Calculated properties

| Compound | Space group | Functional | Remark | Result |
|---|---|---|---|---|
| HfPtSi | Pnma | DFT (r2SCAN) | - | magnetic moment per formula unit 0.00 μB |
| GeVO₃ | R3c | r2SCAN+U | the magnetic order is undecided | net moment 2.96 μB/formula unit |
| Pb₂FeNbO₆ | Amm2 | DFT-PBEsol | other calculations of this phase find no net moment | total magnetic moment 4.35 μB per formula unit |
| InSi₂Sb | P4₁2₁2 | r2SCAN+rVV10 | - | magnetic moment 0.00 μB per formula unit |
| Cd₃BeTe₄ | I4̄2m | r2SCAN+rVV10 | - | magnetic moment 0.00 μB/formula unit |
| CsPd₂Rh₂O₈ | P4₂/m | DFT (r2SCAN) | the magnetic order is undecided | net magnetic moment per formula unit 1.00 μB |
| Cd₃Zn₂TeSe₄ | C2 | DFT (r2SCAN) | - | total spin moment 0.00 μB/formula unit |
| HgZn₈(OH)Se₈Cl | P2₁/m | HSE06+D3 | - | net moment 0.00 μB per formula unit |